compound, symmetry, method, result
Ag2TaNbO6, P4/mmm, r²SCAN+rVV10, unit cell volume 123.2 Å³; number of formula units Z 1
GeTaCSn, #156, rev-vdW-DF2, unit cell volume 152.7 Å³; number of atoms in the cell 8; volume per atom 19.09 Å³
Ni8Al3C, P422, PET-OMat-S (machine-learned potential), unit cell volume 136.4 Å³; number of atoms in the cell 12
KSr3Ta4O12, Im-3, r2SCAN meta-GGA, unit cell volume (Z = 2) 519.6 Å³
PbSnCa4O8, #10, PET-OMAD-S (machine-learned potential), unit cell volume 186.1 Å³; number of formula units Z 1
B, #166, r2SCAN meta-GGA, "unit cell volume (hexagonal axes, 12 atoms) 87.72 Å³; volume per atom 7.310 Å³"
rutile MgF2, P42/mnm, PET-OMat-S (machine-learned potential), unit cell volume 68.15 Å³; number of atoms in the cell 6
MoSnCu6Se4S4, #44, HSE06 hybrid DFT, unit cell volume 689.2 Å³; number of formula units Z 2; volume per atom 21.54 Å³
ordered Mg0.75Zn0.25Se, #215, r2SCAN meta-GGA, unit cell volume (8 atoms) 203.1 Å³
Mo3Hf, #123, GGA-PBEsol, unit cell volume 65.18 Å³; number of formula units Z 1; volume per atom 16.29 Å³
Pb2HfTaO6, P4/mmm, GGA-PBEsol, unit cell volume 135.5 Å³; number of formula units Z 1
Al3BN4, #156, PET-MAD-S 1.6 (machine-learned potential), unit cell volume (Z = 2) 149.3 Å³; volume per atom 9.333 Å³
AgRu7, #42, GGA-PBEsol, unit cell volume 438.0 Å³; number of formula units Z 4
CdZn5STe3Se2, Pm, HSE06 hybrid DFT, unit cell volume 315.5 Å³; number of atoms in the cell 12
ZrSr2S2Te2, #139, PET-OMat-S+D3(BJ) (machine-learned potential), unit cell volume 403.4 Å³; number of formula units Z 2
VTi3SiC2, #63, r2SCAN meta-GGA, unit cell volume 341.0 Å³; number of atoms in the cell 28; volume per atom 12.18 Å³
ordered Ta0.2Nb0.8Mo, #123, GGA-PBEsol, unit cell volume (10 atoms) 162.6 Å³; volume per atom 16.26 Å³
C10H20N2NiS4, #14, r²SCAN+rVV10, unit cell volume 757.0 Å³; number of atoms in the cell 74
SnIn3Ag8, #160, r2SCAN meta-GGA, "unit cell volume (hexagonal axes, Z = 3) 724.4 Å³"
In2Sc3N5, #71, GGA-PBE, unit cell volume 244.0 Å³; number of formula units Z 2
FeCuAsI, P21/m, r²SCAN+rVV10, unit cell volume 161.9 Å³; number of formula units Z 2; volume per atom 20.24 Å³
PrH3, #12, GGA-PBEsol, unit cell volume (Z = 10) 402.4 Å³
MgAg2SiSSe3, Cm, HSE06 hybrid DFT, unit cell volume 390.9 Å³; number of formula units Z 2; volume per atom 24.43 Å³
CoNbSi, #216, DFT-LDA, unit cell volume (12 atoms) 169.4 Å³
Sn2SrAs2, #12, r²SCAN50, unit cell volume (10 atoms) 274.6 Å³; volume per atom 27.46 Å³
Ga3CoDy8, #186, r2SCAN meta-GGA, unit cell volume 591.8 Å³; number of atoms in the cell 24
PH2Cl3, R-3, r²SCAN+D3, unit cell volume (hexagonal axes) 1089 Å³; number of atoms in the cell 54
rock-salt TmAs, -, AM05, unit cell volume 181.0 Å³; number of atoms in the cell 8; volume per atom 22.62 Å³
ordered In0.4Ga0.6Sb0.6As0.4, #160, MACE-MPA-0 (machine-learned potential), "unit cell volume (hexagonal axes, 30 atoms) 896.9 Å³"
ZnRbSb, #198, r2SCAN meta-GGA, unit cell volume (12 atoms) 400.4 Å³
Ru2LaSi2, #139, r2SCAN meta-GGA, unit cell volume (10 atoms) 178.7 Å³; volume per atom 17.87 Å³
NiPtBa4, #12, r2SCAN meta-GGA, unit cell volume 538.0 Å³; number of formula units Z 2; volume per atom 44.84 Å³